Computed values

HSE06 gives KV(CO3)2 (P-1, #2) a sizes of the largest moments within atomic spheres (V) of 1.55 μB.

HSE06 gives BaNi(CO3)2 (R-3, #148) a sizes of the largest moments within atomic spheres (Ni) of 1.75 μB.

HSE06 gives SrCoO3 (C222_1, #20) a sizes of the largest moments within atomic spheres (Co) of 0.97 μB. Measurements on SrCoO3 (cubic perovskite, Pm-3m) find an ordered moment of 2.1 μB (polycrystal, for Co, electrochemical synthesis).

HSE06 predicts that LiCo(SO4)F (P-1) has a sizes of the largest moments within atomic spheres (Co) of 2.63 μB.

HSE06 predicts that TaNi2Se3 (P2_1/m, #11) has a sizes of the largest moments within atomic spheres (Ni) of 0.85 μB.

HSE06 gives CsHgMoCl6 (P312) a sizes of the largest moments within atomic spheres (Mo) of 2.10 μB.

HSE06 gives Cs2TlVBr6 (Fm-3m) a sizes of the largest moments within atomic spheres (V) of 1.85 μB.

HSE06 predicts that RbMgNiCl6 (C2, #5) has a sizes of the largest moments within atomic spheres (Ni) of 1.06 μB.

HSE06 gives Fr3MnF6 (I4/mmm, #139) a sizes of the largest moments within atomic spheres (Mn) of 3.31 μB.

HSE06 gives orthoferrite TmFeO3 (remark: 4f moments left out) a sizes of the largest moments within atomic spheres (Fe) of 3.98 μB.

HSE06 predicts that Hg2NiTeO6 (R-3, #148) has a sizes of the largest moments within atomic spheres (Ni) of 1.74 μB.

HSE06 gives K3V(PO4)2 (P-3m1, #164) a sizes of the largest moments within atomic spheres (V) of 1.58 μB.